r2SCAN with HSE06 band edges run on ordered CuAlSe0.5S1.5 in C2, Nd at the Cu position finished: emission width at 300 K (hole capture at charge +1) = 0.43 eV
r2SCAN+rVV10 run on Cu2WTe4 in P-42m, at 300 K finished: frequency below which heat is carried in 100 nm grains (50%) = 37 cm-1, frequency below which heat is carried in 100 nm grains (90%) = 90 cm-1
r2SCAN+rVV10 run on amorphous Hf20.6Y14.5Al3.1O50N11.7 (remark: a learned potential made the glass) finished: density = 7.44 g/cm³
DFT-r2SCAN run on Zr2PTe in P63/mmc finished: field gradient Vzz (Zr) = 0.67 ×10²¹ V/m², field gradient's asymmetry (Zr) = 0.00, quadrupole coupling size (Zr) = 2.87 MHz, highest NQR line (Zr) = 0.861 MHz, field gradient Vzz (P) = 0.76 ×10²¹ V/m², field gradient's asymmetry (P) = 0.00
PET-OMAD-S (machine-learned potential) run on B6NbSc2 in P6/mmm finished: volume = 9.4 Å³ per atom
DFT-r2SCAN run on Au3Ca2Ga in Pmm2 finished: unscreened plasma energy of free electrons = 4.96 eV, least unscreened plasma energy over polarisations = 4.29 eV, lowest plasmon = 11.18 eV, plasmonic quality −ε1/ε2 at 633 nm = 0.82, sunlight absorbed by an opaque piece = 33 %, daylight through a 10 nm film = 44 %
DFT-r2SCAN run on Ge2InMgSr in I-4m2 finished: states at the Fermi level = 0.31 per eV per atom
r2SCAN+rVV10 run on melt-quenched amorphous Hf0.79Y0.21OxNy (N/(N+O) = 0.46) (remark: a learned potential made the glass) finished: density = 8.982 g/cm³, Young's modulus = 150.045 GPa, mean coordination of the cations = 5.925, mean bond length = 2.179 Å, formation energy = -2.803 eV/atom
r2SCAN+rVV10 run on (CH3NH3)2NaRuCl6 in C2/m finished: energy above hull = 44 meV/atom, cohesive energy = 3.55 eV/atom, density = 2.21 g/cm³
DFT-r2SCAN run on AgBiPd2 in P4/mmm finished: electrons per atom (filled shells, Pd 4d) = 9.4, band centre from the Fermi level (filled shells, Pd 4d) = -2.57 eV, electrons per atom (filled shells, Ag 4d) = 9.8, band centre from the Fermi level (filled shells, Ag 4d) = -4.52 eV, electrons per atom (filled shells, Bi 6s) = 1.8, band centre from the Fermi level (filled shells, Bi 6s) = -10.81 eV
DFT-r2SCAN run on Ti3Co20B6 in Fm-3m finished: largest atomic moment = 1.52 μB, magnetisation = 0.96 T, size of the spin polarisation at Fermi level = 24 %, lead of parallel spins over the best other order = 62 meV per magnetic atom [observed: Ti3Co20B6 (phase not stated): saturation moment per atom = 0.469 μB (4.2 K, at 1.8 T)]
DFT-r2SCAN run on Hg2STe in P3m1 finished: lowest optical phonon at the zone centre (negative if imaginary) = 14.28 cm⁻¹
r2SCAN shifted to the HSE06 gap run on bikitaite (LiAlSi2O6·H2O) in P1 finished: refractive index at 589 nm (nearly perpendicular to the ac plane) = 1.50, refractive index at 589 nm (at 3° from a) = 1.51, refractive index at 589 nm (at 8° from c) = 1.51
DFT-r2SCAN run on Co2Nb8RhSb4 in I-42m finished: calculated band gap = 0.00 eV
DFT-r2SCAN run on Sr8RuIr3O16 in I-4 finished: net moment = 0.00 μB per atom
r2SCAN+rVV10 run on Tl3CrSe3 in P21/m finished: calculated least direct gap = 0.58 eV, calculated band gap with spin-orbit coupling = 0.10 eV